First-principles data

| compound | space group | case | theory | cleavage energy E_cl [J/m^2] |
|---|---|---|---|---|
| Ta2WS5Se | Cm | ultrathin sheet, 2 ML | r2SCAN+rVV10 | 0.4 |